First-principles data

When clinopyroxene CaMnSi2O6 is calculated with r²SCAN+U, the stiffness matrix element C46 is -0.2 GPa.
When YMgGaGe2 (P3m1) is calculated with DFT (r2SCAN), the stiffness matrix element C11 is 133 GPa, the stiffness matrix element C12 is 39.2 GPa, the stiffness matrix element C13 is 39.3 GPa, the stiffness matrix element C33 is 118 GPa, the stiffness matrix element C44 is 48.0 GPa and the stiffness matrix element C14 is 6.0 GPa.